At the r²SCAN level, TmCuSi (P6_3/mmc) shows a copper electric field gradient (Vzz) of 7.02 ×10²¹ V/m², a ηQ(Cu) of 0.00, a magnitude of e²qQ/h at the Cu site of 37.4 MHz, a Cu NQR frequency ν_NQR (highest line) of 18.7 MHz, a silicon electric field gradient (Vzz) of 0.57 ×10²¹ V/m² and a ηQ(Si) of 0.00.